Computed values

With PET-OMat-S (machine-learned potential), we obtain for MnNi4Ga3 (R-3m) a bulk modulus K of 150 GPa. Calculations on carlfriesite (CaTe₃O₈) with r2SCAN yield a bulk modulus K of 66 GPa. With r2SCAN, we obtain for Ga₆Zr₂Y (P6/mmm) a bulk modulus K of 104 GPa. With r2SCAN, we obtain for CuCs₃SiTe₄ (Cm) a bulk modulus K of 13 GPa. Calculations on Fe16Ag2Ga5Te4 (P4/mmm) with r2SCAN yield a bulk modulus K of 82 GPa. Calculations on Be₃Ir₅Si₂ (P2₁2₁2₁) with r2SCAN yield a bulk modulus K of 250 GPa. With r2SCAN, we obtain for B₇C₄N₇ (Cc) a bulk modulus K of 133 GPa. Calculations on CaBa₃ (Immm) with r2SCAN yield a bulk modulus K of 10 GPa.